{"compound": "C₁₂H₁₀ClN₃O₄", "space_group": "P1̄", "method": "r²SCAN+SOC", "valence-band spin-splitting energy [meV]": 0.00, "valence-band spin-splitting coefficient α [eV Å]": 0.00, "spin-orbit-induced spin splitting in the conduction band [meV]": 0.00, "spin-splitting coefficient α for conduction electrons [eV Å]": 0.00}
{"compound": "AcB₄Ga₃O₁₂", "space_group": "R32", "method": "r²SCAN+SOC", "valence-band spin-splitting energy [meV]": 1, "spin-orbit-induced spin splitting in the conduction band [meV]": 0.00}
{"compound": "GeSiCl", "space_group": "P-3m1", "method": "r²SCAN+SOC", "valence-band spin-splitting energy [meV]": 0.00, "valence-band spin-splitting coefficient α [eV Å]": 0.00, "spin-orbit-induced spin splitting in the conduction band [meV]": 0.00, "spin-splitting coefficient α for conduction electrons [eV Å]": 0.00}
{"compound": "Ag2HgSnTe3S", "space_group": "Cm", "method": "r²SCAN+SOC", "valence-band spin-splitting energy [meV]": 220, "valence-band spin-splitting coefficient α [eV Å]": 2.3, "spin-orbit-induced spin splitting in the conduction band [meV]": 98, "spin-splitting coefficient α for conduction electrons [eV Å]": 2.2}
{"compound": "C₁₃H₁₆O₄S", "space_group": "P2₁", "method": "r²SCAN+SOC", "valence-band spin-splitting energy [meV]": 0.00, "spin-orbit-induced spin splitting in the conduction band [meV]": 0.00}
{"compound": "B-Ta2O5", "space_group": "C2/c", "method": "r²SCAN+SOC", "valence-band spin-splitting energy [meV]": 0.00, "valence-band spin-splitting coefficient α [eV Å]": 0.00, "spin-orbit-induced spin splitting in the conduction band [meV]": 0.00, "spin-splitting coefficient α for conduction electrons [eV Å]": 0.00}
{"compound": "C₂H₄CdCl₂N₄", "space_group": "P2₁/c", "method": "r²SCAN+SOC", "valence-band spin-splitting energy [meV]": 0.00, "valence-band spin-splitting coefficient α [eV Å]": 0.00, "spin-orbit-induced spin splitting in the conduction band [meV]": 0.00, "spin-splitting coefficient α for conduction electrons [eV Å]": 0.00}
{"compound": "C₁₄H₁₄Cl₂N₂OZn", "space_group": "P1̄", "method": "r²SCAN+SOC", "valence-band spin-splitting energy [meV]": 0.00, "valence-band spin-splitting coefficient α [eV Å]": 0.00, "spin-orbit-induced spin splitting in the conduction band [meV]": 0.00, "spin-splitting coefficient α for conduction electrons [eV Å]": 0.00}
{"compound": "C₈H₄N₄S₂", "space_group": "P2₁/c", "method": "r²SCAN+SOC", "valence-band spin-splitting energy [meV]": 0.00, "valence-band spin-splitting coefficient α [eV Å]": 0.00, "spin-orbit-induced spin splitting in the conduction band [meV]": 0.00, "spin-splitting coefficient α for conduction electrons [eV Å]": 0.00}
{"compound": "KGaCl4", "space_group": "Pnna", "method": "r²SCAN+SOC", "valence-band spin-splitting energy [meV]": 0.00, "valence-band spin-splitting coefficient α [eV Å]": 0.00, "spin-orbit-induced spin splitting in the conduction band [meV]": 0.00, "spin-splitting coefficient α for conduction electrons [eV Å]": 0.00}
{"compound": "Br₂ClInSr", "space_group": "P2₁/m", "method": "r²SCAN+SOC", "valence-band spin-splitting energy [meV]": 0.00, "valence-band spin-splitting coefficient α [eV Å]": 0.00, "spin-orbit-induced spin splitting in the conduction band [meV]": 0.00, "spin-splitting coefficient α for conduction electrons [eV Å]": 0.00}
{"compound": "K2Ti8O17", "space_group": "C2/m", "method": "r²SCAN+SOC", "valence-band spin-splitting energy [meV]": 0.00, "valence-band spin-splitting coefficient α [eV Å]": 0.00, "spin-orbit-induced spin splitting in the conduction band [meV]": 0.00, "spin-splitting coefficient α for conduction electrons [eV Å]": 0.00}
{"compound": "ClF₂NaPb", "space_group": "Cmcm", "method": "r²SCAN+SOC", "valence-band spin-splitting energy [meV]": 0.00, "valence-band spin-splitting coefficient α [eV Å]": 0.00, "spin-orbit-induced spin splitting in the conduction band [meV]": 0.00, "spin-splitting coefficient α for conduction electrons [eV Å]": 0.00}
{"compound": "F₈Ga₂Sn", "space_group": "P3̄m1", "method": "r²SCAN+SOC", "valence-band spin-splitting energy [meV]": 0.00, "valence-band spin-splitting coefficient α [eV Å]": 0.00, "spin-orbit-induced spin splitting in the conduction band [meV]": 0.00, "spin-splitting coefficient α for conduction electrons [eV Å]": 0.00}
{"compound": "Ba₃O₆Sc₂", "space_group": "I4/mmm", "method": "r²SCAN+SOC", "valence-band spin-splitting energy [meV]": 0.00, "valence-band spin-splitting coefficient α [eV Å]": 0.00, "spin-orbit-induced spin splitting in the conduction band [meV]": 0.00, "spin-splitting coefficient α for conduction electrons [eV Å]": 0.00}
{"compound": "PbSiH2F8", "space_group": "C2/m", "method": "r²SCAN+SOC", "valence-band spin-splitting energy [meV]": 0.00, "valence-band spin-splitting coefficient α [eV Å]": 0.00, "spin-orbit-induced spin splitting in the conduction band [meV]": 0.00, "spin-splitting coefficient α for conduction electrons [eV Å]": 0.00}
{"compound": "InLaO₃", "space_group": "P6₃/mmc", "method": "r²SCAN+SOC", "valence-band spin-splitting energy [meV]": 0.00, "valence-band spin-splitting coefficient α [eV Å]": 0.00, "spin-orbit-induced spin splitting in the conduction band [meV]": 0.00, "spin-splitting coefficient α for conduction electrons [eV Å]": 0.00}
{"compound": "CaO₃Zr", "space_group": "Cmcm", "method": "r²SCAN+SOC", "valence-band spin-splitting energy [meV]": 0.00, "valence-band spin-splitting coefficient α [eV Å]": 0.00, "spin-orbit-induced spin splitting in the conduction band [meV]": 0.00, "spin-splitting coefficient α for conduction electrons [eV Å]": 0.00}
{"compound": "BiGaLi₄O₆", "space_group": "C2", "method": "r²SCAN+SOC", "valence-band spin-splitting energy [meV]": 3, "spin-orbit-induced spin splitting in the conduction band [meV]": 0.00}
{"compound": "CaO₃Pt", "space_group": "P6₃22", "method": "r²SCAN+SOC", "valence-band spin-splitting energy [meV]": 34, "valence-band spin-splitting coefficient α [eV Å]": 0.36, "spin-orbit-induced spin splitting in the conduction band [meV]": 31, "spin-splitting coefficient α for conduction electrons [eV Å]": 0.47}
{"compound": "CaHf₂N₄Zn", "space_group": "Cmcm", "method": "r²SCAN+SOC", "valence-band spin-splitting energy [meV]": 0.00, "valence-band spin-splitting coefficient α [eV Å]": 0.00, "spin-orbit-induced spin splitting in the conduction band [meV]": 0.00, "spin-splitting coefficient α for conduction electrons [eV Å]": 0.00}
{"compound": "C₃S₃Sc₄Y₂", "space_group": "C2/c", "method": "r²SCAN+SOC", "valence-band spin-splitting energy [meV]": 0.00, "valence-band spin-splitting coefficient α [eV Å]": 0.00, "spin-orbit-induced spin splitting in the conduction band [meV]": 0.00, "spin-splitting coefficient α for conduction electrons [eV Å]": 0.00}
{"compound": "γ-BeLi₂O₄Si", "method": "r²SCAN+SOC", "valence-band spin-splitting energy [meV]": 0.00, "spin-orbit-induced spin splitting in the conduction band [meV]": 0.00}
{"compound": "ORa₂Sb₂Sr₂", "space_group": "I4/mmm", "method": "r²SCAN+SOC", "valence-band spin-splitting energy [meV]": 0.00, "valence-band spin-splitting coefficient α [eV Å]": 0.00, "spin-orbit-induced spin splitting in the conduction band [meV]": 0.00, "spin-splitting coefficient α for conduction electrons [eV Å]": 0.00}